Simulation summary

compound; functional; result
P63/mmc Be(10-10) on I41/a CaMoO4(112); r2SCAN+rVV10; "shortest distance across the interface 1.60 Å; interface dipole potential step ΔV 0.651 eV"
hexagonal NdGa₂(0001)/zircon-type ThSiO₄(100) interface; r2SCAN+rVV10; "shortest distance across the interface 2.47 Å; interface dipole potential step ΔV 0.952 eV"
I4/mcm Ta5Si3(110) on I-42d CuInTe2(110); r2SCAN+rVV10; "shortest distance across the interface 2.28 Å; interface dipole potential step ΔV -0.794 eV"
tetragonal CuInS₂(110)/hexagonal CrSi₂(101̄0) interface; r2SCAN+rVV10; shortest distance across the interface 2.13 Å